| formula | symmetry | system | method | result |
|---|---|---|---|---|
| HfCo3 | Pm-3m | on the lattice of HfIr3 | SCAN | density of states within about 0.2 eV of the Fermi level 0.515 states/eV per atom; mean Fermi velocity 2.485 10⁵ m/s; spin polarisation near the Fermi level -16.26 %; largest spin moment on one atom 1.244 μB |
| Ta3Ru2 | R-3m | on the lattice of Mo3Ru2 | LDA (VWN) | density of states within about 0.2 eV of the Fermi level 1.205 states/eV per atom |
| Ir2PdGe3 | P4/mmm | - | HSE12+SOC | density of states within about 0.2 eV of the Fermi level 0.377 states/eV per atom |
| Ir3Au | I4/mmm | - | PBEsol | density of states within about 0.2 eV of the Fermi level 1.082 states/eV per atom |
| SrZrCo2 | P4/mmm | - | PBEsol+SOC | density of states within about 0.2 eV of the Fermi level 1.069 states/eV per atom; largest spin moment on one atom 0.696 μB; largest orbital moment on one atom, in size 0.052 μB |
| Ta2Rh | I4/mcm | - | r2SCAN | density of states within about 0.2 eV of the Fermi level 0.712 states/eV per atom; Drude plasma energy (mean over directions) 3.260 eV; Drude plasma energy (in the basal plane) 3.107 eV; Drude plasma energy (along c) 3.546 eV; resistivity times mean free path, ρλ (mean over directions) 14.72 10⁻¹⁶ Ω m²; resistivity times mean free path, ρλ (in the basal plane) 15.74 10⁻¹⁶ Ω m² |
| Cd5Cu | P-3m1 | - | LDA (VWN) | density of states within about 0.2 eV of the Fermi level 0.302 states/eV per atom |
| TaPt3Ni | C2/c | (110) surface, 8.5 Å film | r2SCAN+rVV10 | density of states within about 0.2 eV of the Fermi level 0.873 states/eV per atom |